Calculated properties

Sb2Te3/PtSTe heterobilayer by r²SCAN+rVV10 → binding energy 15.39 meV/Å², spacing 3.706 Å, interface dipole 0.095 eV
Ir3Co2Ti3 (No. 189) by LDA → calculated band gap 0.0 eV
Ga16Fe3Y4 (No. 123) by r2SCAN (remark: metallic, and in good metals electrons carry most of the heat) → bulk over shear modulus 1.51, longitudinal sound speed 4.89 km/s, transverse sound speed 2.90 km/s, mean sound speed 3.21 km/s, Debye temperature 368 K, minimum lattice thermal conductivity 0.88 W/(m K)
VAlLa2O6 (No. 14) by r²SCAN+U and HSE06 → static permittivity 26
In3Cu2NiZrSc2 (No. 38) by r2SCAN → field gradient Vzz (Sc) -0.84 ×10²¹ V/m², field gradient's asymmetry (Sc) 0.33, quadrupole coupling size (Sc) 4.48 MHz, highest NQR line (Sc) 0.949 MHz, field gradient Vzz (Zr) 2.13 ×10²¹ V/m², field gradient's asymmetry (Zr) 0.43
rhombohedral BiFeO3 (R3c) by r²SCAN+U, with HSE06's ε∞ → static permittivity 42; vs expt.: static permittivity = 100 (approximate value, epsilon33)
Ga4Ir3CoCa2 (No. 115) by r2SCAN → resistivity times mean free path along worst axis 43.2 ×10⁻¹⁶ Ω m²
SnAg2Ba2As (No. 187) by TPSS (remark: doubtful: it includes the strain energy of another functional's geometry) → energy of formation -0.6 eV/atom
Cu4Ni2La (No. 139) by r2SCAN → resistivity times mean free path along worst axis 20.8 ×10⁻¹⁶ Ω m²
coesite (SiO2) by the Bethe-Salpeter equation for an X-ray absorption spectrum (on r²SCAN's bands) (remark: at one of O's 5 sites) → cross-section at the first peak of the O K edge by the Bethe-Salpeter equation 2.53 Mb
AlGaZn3 (No. 12) by r2SCAN → nearest neighbours (Zn–Zn) 2.56 Å, nearest neighbours (Zn–Al) 2.62 Å, nearest neighbours (Ga–Ga) 2.63 Å
RhCo5Mo2 (No. 38) by SevenNet-l3i5 (machine-learned potential) → energy of formation -0.1 eV/atom
Ta7Ti (No. 123), in the TiMo7 lattice by r2SCAN → lowest optical phonon at the zone centre (negative if imaginary) 99.10 cm⁻¹
TaFeBa2O6 (No. 225) by r²SCAN+U → electron density of states mass 7.9 m_e, effective density of conduction states at 300 K 5.6e+20 per cm³, distance to the next conduction band of its spin 0.00 eV, hole mass 1.4 m_e, hole density of states mass 3.1 m_e, effective density of valence states at 300 K 1.4e+20 per cm³
Ag3CuHf2 (No. 99) by r2SCAN → field gradient Vzz (Cu) 1.13 ×10²¹ V/m², field gradient's asymmetry (Cu) 0.00, quadrupole coupling size (Cu) 5.99 MHz, highest NQR line (Cu) 2.99 MHz
BaCoP2O8 (No. 148) by r²SCAN+U and HSE06 → electronic permittivity 4.24, ionic permittivity 7.45, refractive index 2.06, birefringence 0.174, reflectance below the gap 0.120, electronic polarisability 18.0 Å³ per formula unit